DFT results

Calculations on Ti2Ta2Ru (I4/mmm) with GGA-PBEsol yield a unit cell volume (10 atoms) of 159.3 Å³.

With SevenNet-0 (machine-learned potential), we obtain for In5BN6 (P3m1) a unit cell volume (Z = 1) of 174.8 Å³.

Calculations on K2HfF4BrCl (Cm) with r²SCAN yield a unit cell volume (18 atoms) of 388.9 Å³.

With MACE-MPA-0 (machine-learned potential), we obtain for L12 TaIr3 (Pm-3m) a unit cell volume (4 atoms) of 60.46 Å³.

With MACE-MPA-0 (machine-learned potential), we obtain for SrCoCuGa2 (P4/mmm) a unit cell volume (Z = 1) of 99.74 Å³.

With GGA-PBEsol, we obtain for Ta2IrAl5 (C2/m) a unit cell volume of 250.4 Å³, a number of atoms in the cell of 16 and a volume per atom of 15.65 Å³.

Calculations on Mn2TiO4 (P4322) with r2SCANh yield a unit cell volume (Z = 4) of 321.4 Å³.

Calculations on Ru2FeSi (Fm-3m) with BLYP yield a unit cell volume (Z = 4) of 216.4 Å³.

Calculations on BaMgSi (P4/nmm) with r2SCAN+rVV10 yield a unit cell volume of 167.8 Å³ and a number of atoms in the cell of 6.

Calculations on PbSnS2 (Pmc21) with r2SCAN+rVV10 yield a unit cell volume (8 atoms) of 201.7 Å³ and a volume per atom of 25.21 Å³.

With GGA-PBEsol, we obtain for MoRhAl (Pmmm) a unit cell volume (Z = 1) of 50.75 Å³.

With GGA-PBEsol, we obtain for ordered Ge0.125Si0.875 (Pm) a unit cell volume of 162.6 Å³ and a number of atoms in the cell of 8.

With r²SCAN, we obtain for FePtSi2 (P21/m) a unit cell volume (8 atoms) of 107.6 Å³.

Calculations on TmCuAl (P-62m) with r²SCAN yield a unit cell volume of 163.4 Å³, a number of atoms in the cell of 9 and a volume per atom of 18.16 Å³.

Calculations on Ca4Mg3Cd (Im-3m) with r2SCAN+SOC yield a unit cell volume of 484.6 Å³ and a number of formula units Z of 2.

Calculations on Ti5Ni2Cd2 (I4/mmm) with r²SCAN yield a unit cell volume (Z = 2) of 291.2 Å³ and a volume per atom of 16.18 Å³.